First-principles data

Formula; Symmetry; Theory; Lowest optical phonon frequency at Γ from r2SCAN+U (negative if imaginary) [cm-1]; Highest zone-centre mode frequency from r²SCAN+U, neglecting LO–TO splitting [cm-1]; Lowest phonon frequency at cell-doubling wave vectors (r2SCAN+U, negative if imaginary) [cm-1]; r2SCAN+U most negative phonon frequency (0 if no imaginary modes) [cm-1]; Upper limit of the r²SCAN+U phonon spectrum [cm-1]; Average phonon frequency (r2SCAN+U) [cm-1]
LaCr3O6; Cmcm; harmonic phonons (r²SCAN+U, with PBEsol+U's Born charges); 68; 675; 41; 0; 676; 389